VTeSe4 (#2) was studied in r2SCAN+rVV10, where its magnetic moment equals 0.0 μ_B/atom.
NaP15 (#2) was studied in r2SCAN+SOC, where its undoped Seebeck coefficient at 900 K in the density-of-states scattering model equals -701 μV/K.